* Mn8Pd4B [Fd-3m, no. 227]: DFT (PBE) unit cell volume (Z = 8) 1636 Å³
* 36H-SiC [P3m1]: r2SCAN+D3(BJ) unit cell volume (72 atoms) 736.7 Å³
* MgRh2Sn [Fm-3m, no. 225]: r2SCAN meta-GGA unit cell volume (16 atoms) 248.2 Å³
* ZrIr2Cu [P4/mmm, no. 123]: HSE12s unit cell volume 59.57 Å³, number of atoms in the cell 4
* Sc2Y3GaN6 [P4mm, no. 99]: DFT (PBE) unit cell volume 157.1 Å³, number of formula units Z 1
* TiBrCl2 [P1, no. 1]: rVV10 unit cell volume 197.5 Å³, number of atoms in the cell 8
* MoNbN2 [R-3m, no. 166]: DFT (PBE) unit cell volume (hexagonal axes, 12 atoms) 125.9 Å³
* K2NaBi [F-43m]: DFT (PBEsol) unit cell volume 549.0 Å³, number of atoms in the cell 16, volume per atom 34.31 Å³
* β-LiFePO4: DFT (PBE) unit cell volume 287.8 Å³, number of formula units Z 4
* NaTl-type LiCd [Fd-3m, no. 227]: DFT (PBEsol) unit cell volume 287.2 Å³, number of formula units Z 8, volume per atom 17.95 Å³
* AgZnInTe2Se [P1, no. 1]: DFT (PBEsol) unit cell volume 350.9 Å³, number of atoms in the cell 12
* NbMoRu [P4/nmm, no. 129]: DFT (PBEsol) unit cell volume (6 atoms) 93.31 Å³
* Au2CuAl [I-4m2, no. 119]: DFT-LDA unit cell volume 117.1 Å³, number of atoms in the cell 8
* Fe2VAs3O12 [Cmm2, no. 35]: PBE+U unit cell volume (Z = 2) 367.9 Å³, volume per atom 10.22 Å³
* HfCr3C2N2 [P-1, no. 2]: r2SCAN meta-GGA unit cell volume 74.15 Å³, number of formula units Z 1, volume per atom 9.269 Å³
* CsLiCdO2 [C2/m, no. 12]: BLYP unit cell volume (Z = 4) 383.6 Å³, volume per atom 19.18 Å³